Calculated properties

Ru3Si (P4/mmm) by DFT (r2SCAN) → wavelength of the reflectance dip 550 nm, reflectance at the dip 56 %
MgMnAu2 (P4/mmm) by DFT (r2SCAN) → wavelength of the reflectance dip 660 nm, reflectance at the dip 60 %
MnBiBa2O6 (Fm-3m) by r2SCAN+U → wavelength of the reflectance dip 400 nm, reflectance at the dip 7 %
CuNi2Ca4C5 (C2/m) by DFT (r2SCAN) → wavelength of the reflectance dip 470 nm, reflectance at the dip 27 %
Rh4Y3La (R-3m) by DFT (r2SCAN) → wavelength of the reflectance dip 490 nm, reflectance at the dip 38 %
Ti2TaNb (P4/mmm) by DFT (r2SCAN) → wavelength of the reflectance dip 510 nm, reflectance at the dip 42 %
AlZnNiTi (F-43m) by DFT (r2SCAN) → wavelength of the reflectance dip 560 nm, reflectance at the dip 42 %
Au4CaBa3 (P4/mmm) by DFT (r2SCAN) → wavelength of the reflectance dip 480 nm, reflectance at the dip 27 %
Li4Mg2HgGa (P-4m2) by DFT (r2SCAN) → wavelength of the reflectance dip 580 nm, reflectance at the dip 18 %
BiIn2Te (R-3m) by r2SCAN+rVV10 → wavelength of the reflectance dip 460 nm, reflectance at the dip 59 %
Au5Pd6Y (Cmmm) by DFT (r2SCAN) → wavelength of the reflectance dip 500 nm, reflectance at the dip 52 %
AgIrBaGe (P4/nmm) by DFT (r2SCAN) → wavelength of the reflectance dip 420 nm, reflectance at the dip 30 %